orthorhombic NiPdPtFe (space group Pmm2, orthorhombic) / AM05 (remark: another spin order may be lower) / magnetic moment per formula unit: 4.52 μB
trigonal SnInCuPtIrHf3Sb (space group P3m1, trigonal) / r2SCAN meta-GGA / magnetic moment per formula unit: 0.00 μB
orthorhombic Tl3Pd4Sr2 (space group Cmce, orthorhombic) / r2SCAN meta-GGA / magnetic moment per formula unit: 0.00 μB
hexagonal Mn12Hf2P7 (space group P-6, hexagonal) / r2SCAN meta-GGA / magnetic moment per formula unit: 0.00 μB
cubic AlCuLi2 (space group F-43m, cubic) / DFT (PBEsol) / magnetic moment per formula unit: 0.00 μB
Tl2Cu2ZrS4 (space group P42/mcm) / r2SCAN+rVV10 / magnetic moment per formula unit: 0.00 μB
Ti3Al5 (space group Pmmm) / r2SCAN meta-GGA / magnetic moment per formula unit: 0.00 μB
cubic Os2NbSc (space group Fm-3m, cubic) / r2SCAN meta-GGA / magnetic moment per formula unit: 0.00 μB
SnB2O3F2 (space group P31m) / r2SCAN+rVV10 / magnetic moment per formula unit: 0.00 μB
cubic MoCoBa2O6 (space group Fm-3m, cubic) / HSEsol (remark: not the ground state) / magnetic moment per formula unit: 3.0 μB
SnCl2 (space group Pmc21) / r2SCAN+rVV10 / magnetic moment per formula unit: 0.00 μB
tetragonal Pt2OsTi (space group P4/mmm, tetragonal) / r2SCAN meta-GGA / magnetic moment per formula unit: 0.00 μB